Compound, Space group, Method, Shear modulus G [GPa], Modulus of elasticity in tension [GPa], Poisson's coefficient ν, Calculated density [g/cm3], Bulk modulus B [GPa], Elastic anisotropy (universal index)
Mg4Zn2In5, P2/m, r2SCAN meta-GGA, 15.5, 42.0, 0.36, 5.61, 49.4, 0.52